Simulation summary

Sc₂TiO (P6₃/mmc, no. 194) / r²SCAN / density of states within about 0.2 eV of the Fermi level 0.796 states/eV per atom
Sr₂YScNi₄Zn₂ (C222, no. 21), on the lattice of Sr2YScPt4Zn2 / GGA-PBEsol / lowest optical phonon at the zone centre (negative if imaginary) 43.62 cm⁻¹
Ba₈RhAu₂Ga (Cmmm, no. 65) / r²SCAN / nearest neighbours (Ba–Rh) 3.04 Å / nearest neighbours (Ba–Au) 3.30 Å / nearest neighbours (Ba–Ga) 3.31 Å
InGa₃Al₃Sb₇ (P1, no. 1), neutral vacancy on the antimony sublattice (site 4 of 7), 28-atom cell, from the pure elements / GGA-PBEsol / defect formation energy 2.67 eV